compound; symmetry; system; functional; result
gamma-CuI; -; -; full matrix elements in PBEsol, on HSE06's bands; "electron mobility from full matrix elements 520 cm²/(V s); hole mobility from full matrix elements 110 cm²/(V s)"
YInN2; R-3m; carriers: electrons; full matrix elements in PBEsol, on HSE06's bands; electron mobility from full matrix elements 960 cm²/(V s)
NaInCl4; P2/c; carriers: electrons; full matrix elements in PBEsol, on HSE06's bands; electron mobility from full matrix elements 23 cm²/(V s)
γ-CuBr; -; -; full matrix elements in PBEsol, on HSE06's bands; "electron mobility from full matrix elements 220 cm²/(V s); hole mobility from full matrix elements 28 cm²/(V s)"